Compound; Space group; Case; Functional; Result
Be2PN3; #36; holes; HSE06 + spin-orbit coupling; "Seebeck coefficient at 600 K (doping 1e+18 per cm³) 664 μV/K; Seebeck coefficient at 600 K (doping 1e+19 per cm³) 467 μV/K; Seebeck coefficient at 600 K (doping 1e+20 per cm³) 277 μV/K; Seebeck coefficient at 600 K (doping 1e+21 per cm³) 138 μV/K"
CdSiN2; I-42d; +2.4% biaxial strain in the (001) plane, other dimensions held; hybrid DFT (HSE06); lowest optical phonon at the zone centre (negative if imaginary) 120.5 cm⁻¹
Y4SeS3; #221; -; DFT (r2SCAN); "reflectance (450 nm) 35 %; reflectance (550 nm) 76 %; reflectance (633 nm) 86 %; reflectance (650 nm) 87 %"
BaGaAsO; #186; -; DFT (r2SCAN); "refractive indices for light polarised (across c) 3.004; refractive indices for light polarised (along c) 2.233"